DFT results

PBEsol predicts that Cu₁₂Ga₃Ge [Fmm2] (+1% biaxial strain parallel to (100), zero out-of-plane strain) has a density of states N(E) averaged over approximately E_F ± 0.4 eV of 0.303 states/eV per atom, an E_strained − E_unstrained of 2.269 meV/atom and a direction-averaged in-plane stress σ_ip (positive for tension) of 3.231 GPa.

PBEsol predicts that Ni₈InAu₃Zn₄ [Immm] has a density of states N(E) averaged over approximately E_F ± 0.4 eV of 0.657 states/eV per atom.

LDA gives HfTa₂VS₈ [P2/m] a density of states N(E) averaged over approximately E_F ± 0.4 eV of 0.487 states/eV per atom, a DOS spin polarization near E_F of 24.12 % and a max. atomic spin moment m_s of 1.209 μ_B.

LDA predicts that Ta₃Co₇RuAl [P3m1] has a density of states N(E) averaged over approximately E_F ± 0.4 eV of 1.318 states/eV per atom, a DOS spin polarization near E_F of -5.91 % and a max. atomic spin moment m_s of 0.298 μ_B.

r2SCAN+rVV10 gives As substituting for Si in Ge3Si [R-3] (1 in 16) a density of states N(E) averaged over approximately E_F ± 0.4 eV of 0.183 states/eV per atom.

PBEsol predicts that Rh₆ZnAgGa₄ [I4/mmm] has a density of states N(E) averaged over approximately E_F ± 0.4 eV of 0.352 states/eV per atom, a polycrystalline shear modulus in the Voigt-Reuss-Hill approximation of 81.87 GPa, a polycrystalline Young's modulus (Hill) of 216.4 GPa, a highest phonon frequency at q = 0 for the cell used in the calculation of 252.8 cm⁻¹, an energy of mixing ΔE_mix (reference states: Rh₃ZnGa₂ and Rh₃AgGa₂, both in space group P4/mmm) of 14.49 meV/atom and a Hill-averaged Poisson ratio of 0.322.

r2SCAN predicts that Cr₆Al₂GaB₆ [C2/m] (biaxially strained by +3% in the (100) plane) has a density of states N(E) averaged over approximately E_F ± 0.4 eV of 0.625 states/eV per atom, an E_strained − E_unstrained of 26.47 meV/atom and a direction-averaged in-plane stress σ_ip (positive for tension) of 14.28 GPa.

PBEsol predicts that NiWSe₄ [P2/c] (uniaxial strain ∥ [100]: -0.75%) has a density of states N(E) averaged over approximately E_F ± 0.4 eV of 0.626 states/eV per atom, an E_strained − E_unstrained of 0.313 meV/atom and a uniaxial tensile stress (negative in compression) of -0.687 GPa.

optB88-vdW gives Zr₃AlCN [P-3m1] a density of states N(E) averaged over approximately E_F ± 0.4 eV of 0.384 states/eV per atom.

HSE06 predicts that In₆Al₂N₅P₃ [P1] has a density of states N(E) averaged over approximately E_F ± 0.4 eV of 0.022 states/eV per atom.

r2SCAN gives Ag_La[0] (next to 4 Ag, 1 Al and 9 La) in La₄AgAl [P4/mmm] (24-atom supercell) a density of states N(E) averaged over approximately E_F ± 0.4 eV of 0.997 states/eV per atom.

BEEF-vdW predicts that MoTaNbAlC₃ [Pm] has a density of states N(E) averaged over approximately E_F ± 0.4 eV of 0.375 states/eV per atom.